crystal; space group; method; remark; result
Ba2O6PtZr; Fm-3m, #225; r²SCAN; -; "highest lattice vibrational frequency 780 cm-1; phonon band centre 311 cm-1; TD derived from the average phonon frequency 596 K; width of the widest forbidden frequency range between phonon bands 137 cm-1; phonon zero-point energy EZP 57.8 meV atom⁻¹; heat capacity per unit mass at constant volume and 298 K 0.307 J/g·K"
Ba3RuO7; P4/mbm; r²SCAN; "has imaginary modes; may be too low, without LO-TO splitting"; highest lattice vibrational frequency 735 cm-1
AlPtTa; F-43m, #216; r²SCAN; -; "highest lattice vibrational frequency 327 cm-1; highest Γ-point LO phonon wavenumber 296 cm-1; phonon band centre 196 cm-1; TD derived from the average phonon frequency 377 K; width of the widest forbidden frequency range between phonon bands 85 cm-1; phonon zero-point energy EZP 36.5 meV atom⁻¹"
LiNa3O6TeZn; C2, #5; r²SCAN; -; "highest lattice vibrational frequency 692 cm-1; highest Γ-point LO phonon wavenumber 692 cm-1; phonon band centre 336 cm-1; TD derived from the average phonon frequency 645 K; width of the widest forbidden frequency range between phonon bands 21 cm-1; phonon zero-point energy EZP 62.5 meV atom⁻¹"
BeS; R3m, #160; r²SCAN; -; "highest lattice vibrational frequency 674 cm-1; highest Γ-point LO phonon wavenumber 674 cm-1; phonon band centre 406 cm-1; TD derived from the average phonon frequency 779 K; width of the widest forbidden frequency range between phonon bands 123 cm-1; phonon zero-point energy EZP 75.5 meV atom⁻¹"
Cd3ZnTe4; I-42m; r²SCAN+rVV10; -; "highest lattice vibrational frequency 187 cm-1; highest Γ-point LO phonon wavenumber 187 cm-1; phonon band centre 108 cm-1; TD derived from the average phonon frequency 207 K; width of the widest forbidden frequency range between phonon bands 0 cm-1; phonon zero-point energy EZP 20.0 meV atom⁻¹"
CrO8RbS2; P-3, #147; r²SCAN+U; -; "highest lattice vibrational frequency 1278 cm-1; phonon band centre 494 cm-1; TD derived from the average phonon frequency 948 K; width of the widest forbidden frequency range between phonon bands 336 cm-1; phonon zero-point energy EZP 91.9 meV atom⁻¹; heat capacity per unit mass at constant volume and 298 K 0.590 J/g·K"
KLi6TaO6; R-3m; r²SCAN; -; "highest lattice vibrational frequency 783 cm-1; highest Γ-point LO phonon wavenumber 744 cm-1; phonon band centre 405 cm-1; TD derived from the average phonon frequency 778 K; width of the widest forbidden frequency range between phonon bands 9 cm-1; phonon zero-point energy EZP 75.4 meV atom⁻¹"
MgNi2O3; Immm, #71; r²SCAN+U; -; "highest lattice vibrational frequency 618 cm-1; highest Γ-point LO phonon wavenumber 618 cm-1; phonon band centre 351 cm-1; TD derived from the average phonon frequency 673 K; width of the widest forbidden frequency range between phonon bands 0 cm-1; phonon zero-point energy EZP 65.3 meV atom⁻¹"
Ca3P2; Ia-3; r²SCAN+rVV10; -; "highest lattice vibrational frequency 341 cm-1; highest Γ-point LO phonon wavenumber 341 cm-1; phonon band centre 195 cm-1; TD derived from the average phonon frequency 375 K; width of the widest forbidden frequency range between phonon bands 0 cm-1; phonon zero-point energy EZP 36.3 meV atom⁻¹"
F4PbPd; I4/mcm, #140; r²SCAN; -; "highest lattice vibrational frequency 551 cm-1; highest Γ-point LO phonon wavenumber 543 cm-1; phonon band centre 218 cm-1; TD derived from the average phonon frequency 419 K; width of the widest forbidden frequency range between phonon bands 85 cm-1; phonon zero-point energy EZP 40.6 meV atom⁻¹"
Ag2As2O7; Fd-3m; r²SCAN; may be too low, without LO-TO splitting; highest lattice vibrational frequency 802 cm-1